Computed values

Compound, Symmetry, Case, measured, Functional, Remark, Result
sodium palladium aluminum fluoride NaPdAlF6, P-31c, -, -, r²SCAN, -, electric field gradient (EFG) Vzz at sodium nuclei 0.164 ×10²¹ V/m²; sodium electric field gradient (EFG) asymmetry parameter 0.00; absolute value of the nuclear quadrupole coupling constant of sodium 0.413 MHz; highest NQR transition frequency for Na 0.206 MHz; electric field gradient (EFG) Vzz at aluminum nuclei 0.30 ×10²¹ V/m²; aluminum electric field gradient (EFG) asymmetry parameter 0.00
intermetallic Ti2Li, I4/mmm, at the lattice parameters of Ti2Ag, -, HSE, -, electronic density of states near the Fermi level (within about 0.2 eV) 0.459 states/eV per atom; average Fermi velocity 4.508 10⁵ m/s
Ta4Ni3B2, P-62m, (0001) surface, -, r²SCAN, -, surface energy 2.30 J/m2
cesium holmium cadmium telluride CsHoCdTe3, Cmcm, -, -, r²SCAN+rVV10, -, bulk modulus 22 GPa
niobium arsenide Nb3As, P42/n, -, -, r²SCAN, -, Drude plasma frequency 1.93 eV; rms band velocity at the Fermi level 2.05 ×10⁵ m/s; ρ0λ product 29.1 ×10⁻¹⁶ Ω m²; minimum plasma energy ħω_p 1.92 eV; largest principal value of ωp 1.94 eV; best-axis ρλ 28.1 ×10⁻¹⁶ Ω m²
Sr3LaTa3O12, R3m, -, -, "r²SCAN with the gap of HSE06, with independent particles", -, largest principal refractive index in the long-wavelength limit 2.09; E0 (Wemple-DiDomenico model) 9.1 eV
Ca3RuIn3Sn2, P-62m, -, -, r²SCAN, -, "resistivity × MFP, worst axis 41.5 ×10⁻¹⁶ Ω m²"
intermetallic La7Co2Sn3, Cmmm, -, -, r²SCAN, -, electric field gradient (EFG) Vzz at cobalt nuclei -8.83 ×10²¹ V/m²; cobalt electric field gradient (EFG) asymmetry parameter 0.47; absolute value of the nuclear quadrupole coupling constant of cobalt 89.7 MHz; highest NQR transition frequency for Co 18.8 MHz
hafnium molybdenum boride HfMoB2, Amm2, -, -, r²SCAN, -, bulk modulus 256 GPa
anatase titanium dioxide, -, "F interstitial migration, 1- charge state", -, RPA+ on HSE06's orbitals, this method missed its lab check, migration energy for three-dimensional diffusion 0.16 eV
LaMnCoP2, I-4m2, -, -, r²SCAN, -, fractional change in magnetic moment per fractional change in volume 1.92; bulk modulus of elasticity 88.0 GPa
KGaI4, P21/c, -, -, r²SCAN+rVV10, -, hull distance 0.0 meV per atom; cohesive energy 2.61 eV atom⁻¹; density 4.08 g/cc; DFT+SOC formation energy -0.965 eV atom⁻¹
lithium niobate-type magnesium titanate, -, -, "MgTiO3 (geikielite (hexagonal), R-3): refractive index = 2.19 (mean index)", HSE06+BSE, -, binding energy of the first direct exciton 0.889 eV; lowest bright exciton energy 4.546 eV; refractive index at λ = 589 nm from the Bethe–Salpeter equation 2.273
intermetallic VGa, P4/mmm, -, -, r²SCAN, -, fractional change in magnetic moment per fractional change in volume 2.16
NaCa2PrF8, I4/mmm, -, -, r²SCAN+rVV10, 4f levels left out, calculated Eg 7.68 eV
Cs2 Mn1 Po2 S6, P63/mcm, -, -, r²SCAN+rVV10, -, hull distance 0.0 meV per atom; cohesive energy 3.31 eV atom⁻¹; density 4.72 g/cc; DFT+SOC formation energy -0.650 eV atom⁻¹
strontium magnesium antimonide SrMg5Sb4, P-3m1, -, -, HSE06+SOC, -, intrinsic Seebeck coefficient along the a axis at 600 K -474 μV/K; intrinsic Seebeck coefficient along the a axis at 900 K -349 μV/K
intermetallic V2RhPd, P4/mmm, -, -, r²SCAN, -, electric field gradient (EFG) Vzz at vanadium nuclei 2.29 ×10²¹ V/m²; vanadium electric field gradient (EFG) asymmetry parameter 0.20; absolute value of the nuclear quadrupole coupling constant of vanadium 2.89 MHz; highest NQR transition frequency for V 0.616 MHz; electric field gradient (EFG) Vzz at rhodium nuclei 2.33 ×10²¹ V/m²; rhodium electric field gradient (EFG) asymmetry parameter 0.00
calcium bismuth oxide Ca6BiO8, Fm-3m, -, -, r²SCAN, -, closest Bi–O contact distance 2.24 Å; closest Ca–O contact distance 2.41 Å
palladium titanium sulfide PdTi2S4, Fd-3m, -, -, r²SCAN, -, Pd 4d contribution to N(EF) in states per eV per Pd atom 0.27; Ti 3d contribution to N(EF) in states per eV per Ti atom 0.44; S 3p contribution to N(EF) in states per eV per S atom 0.077
FePdPt6, P4/mmm, -, -, r²SCAN, -, spontaneous magnetization 0.53 T; spin polarization of the density of states at the Fermi level -8 %
CoSc2RhTe2, Pm, -, -, r²SCAN, -, ΔEf -0.98 eV atom⁻¹
BaTi6O13, P-1, electrons, -, r²SCAN+SOC, "The electrons are so heavy that they may hop rather than move in bands, which the calculation assumes", (S²σ/τ)_max at room temperature 7.9 ×10¹⁰ W/(m K² s)
Ag1 Cu1 Ge1 Hg1 Se4, I-4, -, -, r²SCAN+rVV10, -, averaged Ag self-IFC 57 N/m; averaged Cu self-IFC 72 N/m; averaged Hg self-IFC 58 N/m; averaged Ge self-IFC 184 N/m; averaged Se self-IFC 126 N/m
U2N2Se, P-3m1, "(10-10) surface, ending in half a plane of Se over UN", -, r²SCAN, -, site-projected magnetic moment of the outermost U atoms 1.52 Bohr magnetons
CaZnVF6, P-31c, -, -, r²SCAN+U, -, electric field gradient (EFG) Vzz at fluorine nuclei -5.68 ×10²¹ V/m²; fluorine electric field gradient (EFG) asymmetry parameter 0.30
LaTa2N4, Cmcm, -, -, AM05, -, electronic density of states near the Fermi level (within about 0.4 eV) 0.178 states/eV per atom
Mg3HfTi2N6, C2/m, electrons, -, HSE06+SOC, -, "Seebeck coefficient (1e+18 cm⁻³ doping, 300 K) -504 μV/K; Seebeck coefficient (1e+19 cm⁻³ doping, 300 K) -310 μV/K; Seebeck coefficient (1e+20 cm⁻³ doping, 300 K) -137 μV/K; Seebeck coefficient (1e+21 cm⁻³ doping, 300 K) -37 μV/K"
Al1 B2 Be1 F1 O6 Sr1, R3, -, -, r²SCAN, -, high-frequency dielectric constant 2.33; minimum optical phonon frequency at q = 0 -29 cm⁻¹; top of the phonon spectrum at Γ with the LO–TO correction applied 1421 cm⁻¹
Cu3I2ClBr6, C2/m, -, -, GGA-PBEsol, -, bulk modulus 27 GPa
ordered Na0.5Li0.5AuF4, C2/m, under biaxial strain of +2.4% in the (001) plane, -, G0W0+BSE, -, binding energy of the first direct exciton 4.759 eV
pyrochlore-type scandium disilicate, -, Sc_i, -, r²SCAN with HSE06 band edges, further charges may be stable, no. of unpaired electrons for defect charge +3 0.00; no. of unpaired electrons for defect charge +2 1; no. of unpaired electrons for defect charge +1 2; no. of unpaired electrons for defect charge 0 1